Simulation summary

Calculations on ZnPt4Mg3 in Fmmm with r2SCAN yield a volume of the unit cell of 482.0 Å³ and a number of formula units Z of 4.